First-principles data

Q: What does DFT-LDA give for monoclinic Pb2Sb2O4IBr [Pm] (remark: doubtful: it relaxed to a cell whose proportions differ from the given one's by over 8%)?
A: The unit-cell volume is 220.9 Å³ and the number of atoms in the cell is 10.

Q: What does PET-OMAD-S (machine-learned potential) give for monoclinic thallium bismuth telluride [C2/m]?
A: The unit-cell volume (8 atoms) is 268.6 Å³ and the volume per atom is 33.57 Å³.

Task: estimate the r2SCAN meta-GGA result for rhombohedral Ir2Pt3 intermetallic [R-3m].
Answer: unit-cell volume (hexagonal axes, 15 atoms) 222.9 Å³

Task: estimate the r2SCAN meta-GGA result for rhombohedral ordered InP0.25Sb0.75 [R3m].
Answer: unit-cell volume (hexagonal axes) 786.4 Å³, number of atoms in the cell 24 and volume per atom 32.77 Å³

Task: estimate the r2SCAN meta-GGA result for tetragonal MgFe4Sn6 intermetallic [I-42m].
Answer: unit-cell volume 436.3 Å³ and number of formula units Z 2

Q: What does DFT (PBEsol) give for tetragonal ordered Mg0.75Cd0.125Zn0.125 [I4/mmm]?
A: The unit-cell volume (16 atoms) is 333.5 Å³.

Task: estimate the DFT (PBEsol) result for orthorhombic AlSn4 intermetallic [Ccce].
Answer: unit-cell volume 510.4 Å³ and number of formula units Z 4

Q: What does r2SCAN meta-GGA give for TmAgSn [P63mc]?
A: The unit-cell volume (Z = 2) is 138.1 Å³.

Task: estimate the r2SCAN+D3(BJ)-ATM result for CaZnOS [P3m1].
Answer: unit-cell volume (Z = 1) 68.17 Å³

Task: estimate the r2SCAN+rVV10 result for SrMg5Sb4 [P-3m1].
Answer: unit-cell volume 279.5 Å³, number of atoms in the cell 10 and volume per atom 27.95 Å³

Task: estimate the r2SCAN meta-GGA result for CuFeCrSe4 [P4122].
Answer: unit-cell volume 544.6 Å³, number of formula units Z 4 and volume per atom 19.45 Å³

Q: What does PET-OMat-S (machine-learned potential) give for trigonal AcRuCoO6 (actinium ruthenium cobalt oxide) [P-31c]?
A: The unit-cell volume (Z = 2) is 240.9 Å³.